DFT results

With r²SCAN with HSE06 band edges, we obtain for a Zr interstitial (Zr_i) in Y4Zr3O12 (space group P-1, No. 2) a charge-state transition level (+4/+3) referenced to the VBM of 3.61 eV, a charge-state transition level (+4/+3) under the CBM of 2.21 eV, a charge-state transition level (+3/+2) referenced to the VBM of 3.71 eV, a charge-state transition level (+3/+2) under the CBM of 2.12 eV, a charge-state transition level (+2/+1) referenced to the VBM of 4.38 eV and a charge-state transition level (+2/+1) under the CBM of 1.45 eV.
With r²SCAN with HSE06 band edges, we obtain for N on O's site in NaGaO2 (space group Pna21) (site 4a at 0.11 0.16 0.44) a charge-state transition level (+1/0) referenced to the VBM of 1.11 eV, a charge-state transition level (+1/0) under the CBM of 3.55 eV, a charge-state transition level (0/-1) referenced to the VBM of 3.10 eV and a charge-state transition level (0/-1) under the CBM of 1.56 eV.
With DFT-HSE06, we obtain for Cd-site Li (Li_Cd) in stannite-type Cu2CdSiTe4 a charge-state transition level (0/-1) referenced to the VBM of 0.04 eV and a charge-state transition level (0/-1) under the CBM of 1.25 eV.
Calculations on Al on Ge's site in Ca3Ge4 (space group P63/m) (site 6h at 0.37 0.06 0.25) with r²SCAN with HSE06 band edges yield a charge-state transition level (0/-1) referenced to the VBM of 0.42 eV and a charge-state transition level (0/-1) under the CBM of 0.28 eV.